Calculated properties

formula & symmetry & method & remark & result \\
\hline
GeSi & P-6m2 & r²SCAN & - & C11 179 GPa; C12 44.9 GPa; C13 26.7 GPa; C33 204 GPa; C44 49.7 GPa \\
Zr$_{3}$CSbN & P$\bar{3}$m1, #164 & r²SCAN & - & C11 215 GPa; C12 121 GPa; C13 153 GPa; C33 239 GPa; C44 100 GPa; C14 2.3 GPa \\
Y$_{6}$BiAs$_{2}$Te$_{3}$ & C2/m, #12 & r2SCAN+rVV10 & - & C11 150 GPa; C12 23.8 GPa; C13 30.3 GPa; C22 126 GPa; C23 60.9 GPa; C33 117 GPa \\
SrCa$_{2}$PdO$_{5}$ & Immm, #71 & r²SCAN & - & C44 74.6 GPa; C55 71.2 GPa; C66 20.7 GPa \\
RbCuAl(PO$_{4}$)$_{2}$ & P2$_{1}$/c, #14 & r²SCAN & - & C44 53.5 GPa; C55 33.8 GPa; C66 40.0 GPa; C15 -12.2 GPa; C25 -1.3 GPa; C35 -6.4 GPa \\
LaPdSb$_{2}$ & P4/nmm, #129 & r2SCAN+rVV10 & - & C11 120 GPa; C12 51.5 GPa; C13 51.0 GPa; C33 100 GPa; C44 27.6 GPa; C66 35.2 GPa \\
Sc$_{5}$Se$_{5}$S$_{2}$ & C2/m, #12 & r²SCAN & - & C44 24.0 GPa; C55 39.2 GPa; C66 59.5 GPa; C15 -6.4 GPa; C25 0.2 GPa; C35 -3.0 GPa \\
Cu3Ga3Te4Se2 & C2 & r2SCAN+rVV10 & - & C11 88.2 GPa; C12 49.7 GPa; C13 47.4 GPa; C22 86.2 GPa; C23 49.6 GPa; C33 88.8 GPa \\
VMn$_{3}$Ir$_{4}$ & Pmmm, #47 & r²SCAN & - & C44 174 GPa; C55 166 GPa; C66 159 GPa \\
CuAg$_{2}$Ga$_{8}$ & Immm, #71 & r²SCAN & - & C11 96.1 GPa; C12 48.1 GPa; C13 57.0 GPa; C22 80.3 GPa; C23 56.5 GPa; C33 106 GPa \\
La2Pd2In3 & C2/m & r²SCAN & - & C44 44.7 GPa; C55 26.5 GPa; C66 21.9 GPa; C15 6.7 GPa; C25 -3.1 GPa; C35 4.8 GPa \\
Tl$_{2}$SiF$_{6}$ & Fm$\bar{3}$m, #225 & r²SCAN & - & C11 34.6 GPa; C12 21.1 GPa; C44 5.8 GPa \\
SrTi2O5 & C2 & r²SCAN & - & C46 -13.8 GPa \\
Nb$_{2}$Ni$_{3}$Ga & P6$_{3}$/mmc, #194 & r²SCAN & - & C11 329 GPa; C12 118 GPa; C13 144 GPa; C33 345 GPa; C44 84.6 GPa \\
Y5RhAg4 & P4/mmm & r²SCAN & - & C11 116 GPa; C12 62.1 GPa; C13 60.4 GPa; C33 113 GPa; C44 29.2 GPa; C66 32.1 GPa \\
SrVF4 & C2/c & r2SCAN+U & - & C46 -1.8 GPa \\
CrSnO$_{4}$ & C2/m, #12 & r2SCAN+U & - & C44 138 GPa; C55 93.9 GPa; C66 39.6 GPa; C15 10.0 GPa; C25 -1.8 GPa; C35 2.1 GPa \\
RhAl$_{8}$ & I4/mmm, #139 & r²SCAN & elastically unstable & C11 117 GPa; C12 131 GPa; C13 85.8 GPa; C33 172 GPa; C44 26.5 GPa; C66 49.5 GPa \\
Mg$_{2}$Au$_{2}$In & P4/mbm, #127 & r²SCAN & - & C11 130 GPa; C12 60.1 GPa; C13 68.2 GPa; C33 80.2 GPa; C44 39.8 GPa; C66 34.2 GPa \\
Li2BeGeSe4 & I-4 & r²SCAN & - & C11 65.1 GPa; C12 23.6 GPa; C13 36.6 GPa; C33 56.5 GPa; C44 33.4 GPa; C66 22.2 GPa \\
Pd$_{7}$ZnAs$_{2}$ & I4/mmm, #139 & r²SCAN & - & C11 208 GPa; C12 134 GPa; C13 136 GPa; C33 194 GPa; C44 55.5 GPa; C66 58.8 GPa \\
CuMn$_{4}$InSe$_{8}$ & F$\bar{4}$3m, #216 & r²SCAN & - & C11 79.6 GPa; C12 60.7 GPa; C44 31.9 GPa \\
Mg2Pd3Sn & P-3m1 & r²SCAN & - & C11 190 GPa; C12 87.4 GPa; C13 76.0 GPa; C33 212 GPa; C44 33.5 GPa; C14 -22.8 GPa \\
La2AuN & Cmcm & r²SCAN & - & C11 112 GPa; C12 58.4 GPa; C13 57.1 GPa; C22 159 GPa; C23 66.2 GPa; C33 146 GPa \\
Na$_{5}$Zr$_{2}$F$_{13}$ & C2/m, #12 & r²SCAN & - & C44 17.0 GPa; C55 29.4 GPa; C66 16.2 GPa; C15 6.0 GPa; C25 1.4 GPa; C35 0.1 GPa \\
GdNiZn & P$\bar{6}$2m, #189 & r²SCAN & - & C11 127 GPa; C12 65.1 GPa; C13 76.5 GPa; C33 128 GPa; C44 41.7 GPa \\
La2Pd4AgZn3 & P-4m2 & r²SCAN & - & C11 116 GPa; C12 82.3 GPa; C13 92.3 GPa; C33 130 GPa; C44 23.0 GPa; C66 26.6 GPa \\
Dy$_{2}$InGe$_{2}$ & P4/mbm, #127 & r²SCAN & - & C11 105 GPa; C12 56.0 GPa; C13 55.9 GPa; C33 142 GPa; C44 55.2 GPa; C66 22.8 GPa \\
Tl$_{2}$CeS$_{3}$ & C2/m, #12 & r2SCAN+rVV10 & - & C46 10.5 GPa \\
LiHoSn & P6$_{3}$mc, #186 & r²SCAN & - & C11 121 GPa; C12 26.4 GPa; C13 32.5 GPa; C33 103 GPa; C44 53.7 GPa \\
ZnIn$_{5}$Te$_{8}$ & C2, #5 & r2SCAN+rVV10 & - & C46 -0.3 GPa \\
CaZn2(OH)6·2H2O & P21/c & r²SCAN & - & C11 83.1 GPa; C12 37.9 GPa; C13 21.3 GPa; C22 65.7 GPa; C23 15.0 GPa; C33 50.5 GPa \\